First-principles data

DFT (r2SCAN) predicts that Ac4O2S3F2 (space group P-3m1) has an energy separation between the two highest valence bands of 0.00 eV. hybrid DFT (HSE06) gives a vacancy on the selenium sublattice (VSe) in Mg2 O1 Se1 (space group Pmmn, #59) (remark: further charges may be stable) a (+2/+1) thermodynamic transition level above the valence band edge of 1.72 eV, a (+2/+1) thermodynamic transition level below the conduction band edge of 1.85 eV, a (+1/0) thermodynamic transition level above the valence band edge of 2.24 eV, a (+1/0) thermodynamic transition level below the conduction band edge of 1.33 eV, a (0/-2) thermodynamic transition level above the valence band edge of 3.46 eV and a (0/-2) thermodynamic transition level below the conduction band edge of 0.11 eV.